Computed values

When cubic CoSi(100) grown on rutile IrO2(110) is calculated with r²SCAN+rVV10, the work of separation is 2.71 J/m², the shortest distance across is 1.67 Å and the contact potential is -1.42 eV.